Simulation summary

stannite Cu2ZnGeS4 (space group I-42m) / r2SCAN meta-GGA / vib. entropy (50 K): 25.6 J/(mol K) / vib. entropy (100 K): 77.6 J/(mol K) / vib. entropy (200 K): 169.6 J/(mol K) / vib. entropy (298 K): 238.4 J/(mol K) / vib. entropy (600 K): 369.6 J/(mol K) / vib. entropy (1000 K): 470.4 J/(mol K)
orthorhombic SrAg2TiS4 (space group I222, #23) / r2SCAN meta-GGA / vib. entropy (50 K): 56.8 J/(mol K) / vib. entropy (100 K): 129.6 J/(mol K) / vib. entropy (200 K): 234.4 J/(mol K) / vib. entropy (298 K): 305.6 J/(mol K) / vib. entropy (600 K): 439.2 J/(mol K) / vib. entropy (1000 K): 539.2 J/(mol K)
Y7ScO12 (space group C2/c) / r2SCAN meta-GGA / vib. entropy (50 K): 16 J/(mol K) / vib. entropy (100 K): 78 J/(mol K) / vib. entropy (200 K): 240 J/(mol K) / vib. entropy (298 K): 386 J/(mol K) / vib. entropy (600 K): 694 J/(mol K) / vib. entropy (1000 K): 940 J/(mol K)
As2Te2Se (space group R-3m) / r²SCAN+rVV10 / vib. entropy (50 K): 40.0 J/(mol K) / vib. entropy (100 K): 98.0 J/(mol K) / vib. entropy (200 K): 175.0 J/(mol K) / vib. entropy (298 K): 223.0 J/(mol K) / vib. entropy (600 K): 309.0 J/(mol K) / vib. entropy (1000 K): 372.5 J/(mol K)
Ba2Zr3O8 (space group C2/m) / r2SCAN meta-GGA / vib. entropy (50 K): 26 J/(mol K) / vib. entropy (100 K): 82 J/(mol K) / vib. entropy (200 K): 196 J/(mol K) / vib. entropy (298 K): 291 J/(mol K) / vib. entropy (600 K): 493 J/(mol K) / vib. entropy (1000 K): 651 J/(mol K)
monoclinic sodium calcium sulfate (Na2Ca(SO4)2) (space group C2/c, #15) / r2SCAN meta-GGA / vib. entropy (50 K): 22 J/(mol K) / vib. entropy (100 K): 81 J/(mol K) / vib. entropy (200 K): 183 J/(mol K) / vib. entropy (298 K): 264 J/(mol K) / vib. entropy (600 K): 442 J/(mol K) / vib. entropy (1000 K): 593 J/(mol K)
monoclinic C2H8Li2N8O8 (space group C2/c, #15) / r²SCAN+rVV10 / vib. entropy (50 K): 28 J/(mol K) / vib. entropy (100 K): 95 J/(mol K) / vib. entropy (200 K): 238 J/(mol K) / vib. entropy (298 K): 361 J/(mol K) / vib. entropy (600 K): 664 J/(mol K) / vib. entropy (1000 K): 941 J/(mol K)
orthorhombic CsLi2Cl3 (space group Pbcn, #60) / r²SCAN+rVV10 / vib. entropy (50 K): 39.0 J/(mol K) / vib. entropy (100 K): 89.4 J/(mol K) / vib. entropy (200 K): 163.2 J/(mol K) / vib. entropy (298 K): 214.8 J/(mol K) / vib. entropy (600 K): 314.4 J/(mol K) / vib. entropy (1000 K): 389.4 J/(mol K)
tetragonal aluminium niobate (AlNbO4) (space group I41md, #109) / r2SCAN meta-GGA / vib. entropy (50 K): 4.8 J/(mol K) / vib. entropy (100 K): 17.4 J/(mol K) / vib. entropy (200 K): 55.2 J/(mol K) / vib. entropy (298 K): 92.4 J/(mol K) / vib. entropy (600 K): 178.8 J/(mol K) / vib. entropy (1000 K): 250.8 J/(mol K)
orthorhombic ordered Mg0.75Cd0.25O (space group Cmmm, #65) / r2SCAN meta-GGA / vib. entropy (50 K): 1.0 J/(mol K) / vib. entropy (100 K): 6.2 J/(mol K) / vib. entropy (200 K): 21.6 J/(mol K) / vib. entropy (298 K): 35.8 J/(mol K) / vib. entropy (600 K): 66.6 J/(mol K) / vib. entropy (1000 K): 91.0 J/(mol K)
hexagonal tricobalt nitride (Co3N) (space group P6322, #182) / r2SCAN meta-GGA / vib. entropy (50 K): 4.4 J/(mol K) / vib. entropy (100 K): 23.2 J/(mol K) / vib. entropy (200 K): 63.2 J/(mol K) / vib. entropy (298 K): 94.0 J/(mol K) / vib. entropy (600 K): 157.2 J/(mol K) / vib. entropy (1000 K): 206.4 J/(mol K)
rhombohedral MgVO2 (space group R-3m, #166) / r²SCAN+U / vib. entropy (50 K): 0.8 J/(mol K) / vib. entropy (100 K): 7.6 J/(mol K) / vib. entropy (200 K): 33.6 J/(mol K) / vib. entropy (298 K): 60.4 J/(mol K) / vib. entropy (600 K): 120.4 J/(mol K) / vib. entropy (1000 K): 168.8 J/(mol K)
hexagonal ZrRhSn (space group P-62c, #190) / r2SCAN meta-GGA / vib. entropy (50 K): 11.1 J/(mol K) / vib. entropy (100 K): 38.1 J/(mol K) / vib. entropy (200 K): 80.7 J/(mol K) / vib. entropy (298 K): 108.6 J/(mol K) / vib. entropy (600 K): 159.6 J/(mol K) / vib. entropy (1000 K): 197.7 J/(mol K)
trigonal RbMgScBr6 (space group P-31c, #163) / r²SCAN+rVV10 / vib. entropy (50 K): 87.3 J/(mol K) / vib. entropy (100 K): 185.4 J/(mol K) / vib. entropy (200 K): 317.7 J/(mol K) / vib. entropy (298 K): 402.3 J/(mol K) / vib. entropy (600 K): 556.2 J/(mol K) / vib. entropy (1000 K): 669.6 J/(mol K)
triclinic Ba(OH)I·4H2O (space group P-1, #2) / r²SCAN+rVV10 / vib. entropy (50 K): 40 J/(mol K) / vib. entropy (100 K): 98 J/(mol K) / vib. entropy (200 K): 195 J/(mol K) / vib. entropy (298 K): 272 J/(mol K) / vib. entropy (600 K): 443 J/(mol K) / vib. entropy (1000 K): 594 J/(mol K)
monoclinic CaBO2(OH) (space group P21/c, #14) / r2SCAN meta-GGA / vib. entropy (50 K): 4.2 J/(mol K) / vib. entropy (100 K): 19.2 J/(mol K) / vib. entropy (200 K): 54.6 J/(mol K) / vib. entropy (298 K): 84.6 J/(mol K) / vib. entropy (600 K): 154.8 J/(mol K) / vib. entropy (1000 K): 219.0 J/(mol K)
triclinic VO(SeO3)·H2O (space group P-1, #2) / r²SCAN+U+rVV10 / vib. entropy (50 K): 9.9 J/(mol K) / vib. entropy (100 K): 37.8 J/(mol K) / vib. entropy (200 K): 99.9 J/(mol K) / vib. entropy (298 K): 152.1 J/(mol K) / vib. entropy (600 K): 270.0 J/(mol K) / vib. entropy (1000 K): 368.1 J/(mol K)
rhombohedral SbSiTe3 (space group R-3, #148) / r²SCAN+rVV10 / vib. entropy (50 K): 42.0 J/(mol K) / vib. entropy (100 K): 96.0 J/(mol K) / vib. entropy (200 K): 167.0 J/(mol K) / vib. entropy (298 K): 213.0 J/(mol K) / vib. entropy (600 K): 297.5 J/(mol K) / vib. entropy (1000 K): 360.5 J/(mol K)
monoclinic ordered AuIn0.5Ga0.5O3 (space group C2/c, #15) / r2SCAN meta-GGA / vib. entropy (50 K): 9.5 J/(mol K) / vib. entropy (100 K): 31.0 J/(mol K) / vib. entropy (200 K): 73.5 J/(mol K) / vib. entropy (298 K): 108.0 J/(mol K) / vib. entropy (600 K): 183.0 J/(mol K) / vib. entropy (1000 K): 243.5 J/(mol K)
rhombohedral CrZr3S8 (space group R-3m, #166) / r²SCAN+rVV10 / vib. entropy (50 K): 36 J/(mol K) / vib. entropy (100 K): 106 J/(mol K) / vib. entropy (200 K): 244 J/(mol K) / vib. entropy (298 K): 347 J/(mol K) / vib. entropy (600 K): 545 J/(mol K) / vib. entropy (1000 K): 695 J/(mol K)
NiAs-type chromium monotelluride (CrTe) / r2SCAN meta-GGA / vib. entropy (50 K): 11.8 J/(mol K) / vib. entropy (100 K): 33.2 J/(mol K) / vib. entropy (200 K): 63.4 J/(mol K) / vib. entropy (298 K): 82.4 J/(mol K) / vib. entropy (600 K): 116.6 J/(mol K) / vib. entropy (1000 K): 142.0 J/(mol K)
PbFCl-type bismuth oxide bromide (BiOBr) / r²SCAN+rVV10 / vib. entropy (50 K): 16.2 J/(mol K) / vib. entropy (100 K): 42.0 J/(mol K) / vib. entropy (200 K): 79.5 J/(mol K) / vib. entropy (298 K): 105.6 J/(mol K) / vib. entropy (600 K): 155.1 J/(mol K) / vib. entropy (1000 K): 192.6 J/(mol K)
tetragonal MgGa2Te4 (space group P-42m, #111) / r²SCAN+rVV10 / vib. entropy (50 K): 51.1 J/(mol K) / vib. entropy (100 K): 120.4 J/(mol K) / vib. entropy (200 K): 219.8 J/(mol K) / vib. entropy (298 K): 284.9 J/(mol K) / vib. entropy (600 K): 403.9 J/(mol K) / vib. entropy (1000 K): 492.1 J/(mol K)
chalcopyrite GaSb0.5As0.5 / r²SCAN+rVV10 / vib. entropy (50 K): 9.0 J/(mol K) / vib. entropy (100 K): 25.2 J/(mol K) / vib. entropy (200 K): 51.8 J/(mol K) / vib. entropy (298 K): 70.0 J/(mol K) / vib. entropy (600 K): 103.8 J/(mol K) / vib. entropy (1000 K): 129.0 J/(mol K)
monoclinic In2PaBr6 (space group P21/c, #14) / r²SCAN+rVV10 / vib. entropy (50 K): 136.8 J/(mol K) / vib. entropy (100 K): 257.4 J/(mol K) / vib. entropy (200 K): 401.4 J/(mol K) / vib. entropy (298 K): 488.7 J/(mol K) / vib. entropy (600 K): 644.4 J/(mol K) / vib. entropy (1000 K): 758.7 J/(mol K)
tetragonal Tl5Se2I (space group I4/mcm, #140) / r²SCAN+rVV10 / vib. entropy (50 K): 144.0 J/(mol K) / vib. entropy (100 K): 263.2 J/(mol K) / vib. entropy (200 K): 396.0 J/(mol K) / vib. entropy (298 K): 475.2 J/(mol K) / vib. entropy (600 K): 613.6 J/(mol K) / vib. entropy (1000 K): 716.0 J/(mol K) [measured: standard entropy 449 J/(mol K) (298 K, EMF)]
tetragonal AgBiMo2O8 (space group I-4, #82) / r2SCAN meta-GGA / vib. entropy (50 K): 38 J/(mol K) / vib. entropy (100 K): 106 J/(mol K) / vib. entropy (200 K): 218 J/(mol K) / vib. entropy (298 K): 305 J/(mol K) / vib. entropy (600 K): 485 J/(mol K) / vib. entropy (1000 K): 630 J/(mol K)
orthorhombic Sc3GeSe2 (space group Immm, #71) / r2SCAN meta-GGA / vib. entropy (50 K): 12.6 J/(mol K) / vib. entropy (100 K): 55.2 J/(mol K) / vib. entropy (200 K): 133.8 J/(mol K) / vib. entropy (298 K): 187.8 J/(mol K) / vib. entropy (600 K): 288.6 J/(mol K) / vib. entropy (1000 K): 364.8 J/(mol K)
tetragonal ZnMnGa4Se8 (space group P-4, #81) / r²SCAN+rVV10 / vib. entropy (50 K): 66 J/(mol K) / vib. entropy (100 K): 183 J/(mol K) / vib. entropy (200 K): 371 J/(mol K) / vib. entropy (298 K): 498 J/(mol K) / vib. entropy (600 K): 735 J/(mol K) / vib. entropy (1000 K): 911 J/(mol K)
trigonal Ba3Hf2TiO9 (space group P-3m1, #164) / r2SCAN meta-GGA / vib. entropy (50 K): 27 J/(mol K) / vib. entropy (100 K): 100 J/(mol K) / vib. entropy (200 K): 246 J/(mol K) / vib. entropy (298 K): 360 J/(mol K) / vib. entropy (600 K): 596 J/(mol K) / vib. entropy (1000 K): 780 J/(mol K)
monoclinic AgCuScF6 (space group C2/c, #15) / r2SCAN meta-GGA / vib. entropy (50 K): 34.2 J/(mol K) / vib. entropy (100 K): 90.0 J/(mol K) / vib. entropy (200 K): 186.3 J/(mol K) / vib. entropy (298 K): 259.2 J/(mol K) / vib. entropy (600 K): 404.1 J/(mol K) / vib. entropy (1000 K): 515.7 J/(mol K)
rhombohedral TlPrTe2 (space group R-3m, #166) / r²SCAN+rVV10 / vib. entropy (50 K): 47.6 J/(mol K) / vib. entropy (100 K): 102.0 J/(mol K) / vib. entropy (200 K): 166.4 J/(mol K) / vib. entropy (298 K): 205.2 J/(mol K) / vib. entropy (600 K): 274.4 J/(mol K) / vib. entropy (1000 K): 325.6 J/(mol K)